First-principles data

crystal & space group & method & result \\
\hline
Sc2HfSe4 & Cmmm & GGA-PBEsol & unit-cell volume 301.6 Å³; number of atoms in the cell 14 \\
rhombohedral Hg$_3$Nb$_2$S$_2$Cl$_{12}$ & R$\bar{3}$m & GGA-PBE & volume of the conventional unit cell (hexagonal axes) 1974 Å³; number of atoms in the cell 57; volume per atom 34.63 Å³ \\
TaNbW2SeS7 & Pm & r2SCAN+D3(BJ) & cell volume V 228.0 Å³; number of formula units Z 1 \\
tetragonal MgHg$_3$Te$_4$ & P$\bar{4}$m2 & WC & unit cell volume 275.6 Å³; number of atoms in the cell 8 \\
Cd2Hg5Se7 & R3m & r²SCAN & cell volume (hexagonal axes) 1238 Å³; number of formula units Z 3 \\
PtTe2 & P-3m1 & r2SCAN+D4 & unit-cell volume 75.45 Å³; number of atoms in the cell 3; volume per atom 25.15 Å³ \\
tetragonal Fe$_8$In & I4/mmm & r²SCAN & volume of the unit cell (Z = 2) 230.3 Å³; volume per atom 12.80 Å³ \\
tetragonal Sc$_2$BiO & P4/nmm & r2SCAN+rVV10 & cell volume 148.2 Å³; number of formula units Z 2 \\
tetragonal Sm$_{16}$YbZn$_7$Sb$_{32}$ & I$\bar{4}$2m & r2SCAN+rVV10 & unit-cell volume 3059 Å³; number of atoms in the cell 112 \\
HgCrO4 & P21/c & r2SCAN+rVV10 & volume of the conventional unit cell (Z = 4) 330.2 Å³ \\
monoclinic Sc$_8$Ni$_2$Rh & C2/m & r²SCAN & unit cell volume (Z = 2) 433.4 Å³; volume per atom 19.70 Å³ \\
rhombohedral MgCdSSe & R3m & PET-OMat-S (machine-learned potential) & volume of the unit cell (hexagonal axes, 12 atoms) 250.7 Å³ \\
hexagonal Ca$_3$GeO$_5$ & P6$_3$mc & r²SCAN & cell volume V 257.6 Å³; number of atoms in the cell 18; volume per atom 14.31 Å³ \\
orthorhombic SbB$_7$N$_8$ & Amm2 & GFN1-xTB (tight binding) & volume of the unit cell 336.2 Å³; number of formula units Z 2 \\
orthorhombic TaNbW$_2$O$_8$ & Cmmm & PET-OMAD-S (machine-learned potential) & volume of the unit cell 273.0 Å³; number of atoms in the cell 24 \\
tetragonal BaPbSr$_2$Ti$_4$O$_{12}$ & P4/mmm & GGA-PBE & unit cell volume 250.5 Å³; number of atoms in the cell 20 \\
tetragonal SrMg$_8$Ag$_4$ & I4/mmm & r²SCAN & cell volume 560.0 Å³; number of formula units Z 2 \\
α-sodium aluminum dioxide & - & r2SCAN0 & unit cell volume (hexagonal axes, 12 atoms) 110.3 Å³; volume per atom 9.190 Å³ \\
monoclinic LaO(OH) (lanthanum hydroxide oxide) & P2$_1$/m & r²SCAN & unit cell volume 107.6 Å³; number of formula units Z 2; volume per atom 13.45 Å³ \\
Ga4AlAsPSb3 & P1 & PET-MAD-S 1.6+D3(BJ) (machine-learned potential) & unit cell volume 253.5 Å³; number of formula units Z 1 \\
cubic Ca$_3$PCl$_3$ & - & r²SCAN & volume of the conventional unit cell (7 atoms) 183.9 Å³ \\
orthorhombic NbTa$_2$Ru$_3$ & Cmmm & r²SCAN & cell volume V 190.7 Å³; number of atoms in the cell 12 \\
tetragonal TaNbCo$_6$Al$_4$ & I4/mmm & r²SCAN & unit cell volume 290.9 Å³; number of formula units Z 2 \\
rhombohedral Ba$_2$SrWO$_6$ & R$\bar{3}$ & MACE-MPA-0 (machine-learned potential) & unit cell volume (hexagonal axes, 30 atoms) 497.5 Å³; volume per atom 16.58 Å³ \\